Simulation summary

tetragonal MgInRhO4 [No. 91], temperature: 300 K by r2SCAN meta-GGA -> κ_lat (a axis) 22 W/(m·K), κL along b 22 W/(m·K), κ_lat (c axis) 26 W/(m·K)